{"compound": "VNbC", "space_group": "#156", "method": "AM05", "conventional cell volume (3 atoms) [Å³]": 36.64, "volume per atom [Å³]": 12.21}
{"compound": "VSi3C4", "space_group": "#156", "method": "PBEsol", "conventional cell volume [Å³]": 169.8, "number of atoms in the cell": 16}
{"compound": "Ga2SeTe2", "space_group": "#166", "method": "rev-vdW-DF2", "conventional cell volume (hexagonal axes) [Å³]": 375.6, "number of atoms in the cell": 15}
{"compound": "Ruddlesden-Popper Sr2TiO4", "method": "PBEsol", "conventional cell volume (14 atoms) [Å³]": 188.1}
{"compound": "Hg2STe", "space_group": "#156", "method": "PBEsol", "conventional cell volume [Å³]": 119.7, "number of atoms in the cell": 4, "volume per atom [Å³]": 29.93}
{"compound": "LiCaAs", "space_group": "P4/nmm", "method": "mBEEF", "conventional cell volume (Z = 2) [Å³]": 172.6, "volume per atom [Å³]": 28.77}
{"compound": "Ta7Ni6", "space_group": "#166", "method": "vdW-DF3-opt1", "conventional cell volume (hexagonal axes, 39 atoms) [Å³]": 549.6, "volume per atom [Å³]": 14.09}
{"compound": "LuAsO3", "space_group": "#161", "method": "HSE06", "conventional cell volume (hexagonal axes, Z = 6) [Å³]": 402.6, "volume per atom [Å³]": 13.42}
{"compound": "Ti4SnC3", "space_group": "#194", "method": "PBEsol", "conventional cell volume (16 atoms) [Å³]": 195.0}
{"compound": "half-Heusler TiPdGe", "method": "revTPSS", "conventional cell volume (12 atoms) [Å³]": 204.9, "volume per atom [Å³]": 17.08}
{"compound": "V2PdPt3", "space_group": "#65", "method": "r2SCAN", "conventional cell volume (Z = 2) [Å³]": 175.6, "volume per atom [Å³]": 14.63}
{"compound": "PbMgS2", "space_group": "#59", "method": "LDA", "conventional cell volume (8 atoms) [Å³]": 176.4}
{"compound": "CrB-type NiB", "method": "r2SCAN", "conventional cell volume [Å³]": 63.20, "number of formula units Z": 4, "volume per atom [Å³]": 7.900}
{"compound": "Mg2Hf2ZrTiO10", "space_group": "#8", "method": "PBEsol", "conventional cell volume (32 atoms) [Å³]": 406.7}
{"compound": "orthorhombic-I ZrO2", "method": "HSE06+D3", "conventional cell volume (24 atoms) [Å³]": 263.0}
{"compound": "Sr5ZrNb3Te6", "space_group": "#139", "method": "PBEsol", "conventional cell volume (60 atoms) [Å³]": 1829}
{"compound": "Ti2GeO6", "space_group": "#5", "method": "PBE", "conventional cell volume (Z = 2) [Å³]": 328.6, "volume per atom [Å³]": 18.26}
{"compound": "RuO2", "space_group": "P42/mnm", "method": "LDA", "conventional cell volume [Å³]": 60.72, "number of formula units Z": 2}
{"compound": "Co2Ni3PtCu8", "space_group": "#5", "method": "EAM (force field)", "conventional cell volume [Å³]": 321.4, "number of atoms in the cell": 28}
{"compound": "Cr2SbP2", "space_group": "#194", "method": "rev-vdW-DF2", "conventional cell volume (10 atoms) [Å³]": 148.3, "volume per atom [Å³]": 14.83}
{"compound": "Zr3WN4", "space_group": "#25", "method": "PBEsol", "conventional cell volume [Å³]": 89.57, "number of formula units Z": 1}
{"compound": "Cs2MnO3", "space_group": "#63", "method": "r2SCAN+U", "conventional cell volume [Å³]": 540.7, "number of atoms in the cell": 24}
{"compound": "Ge13Sn3", "space_group": "#8", "method": "PBE", "conventional cell volume [Å³]": 837.5, "number of atoms in the cell": 32}
{"compound": "CsAgO", "space_group": "#139", "method": "PBE", "conventional cell volume (24 atoms) [Å³]": 683.5}